{"formula": "MgVO3", "sg": "Pnma", "xc": "r²SCAN+U", "electron effective mass along a [m_e]": 0.61, "effective electron mass in the c direction [m_e]": 1.4, "electron effective mass along b [m_e]": 27}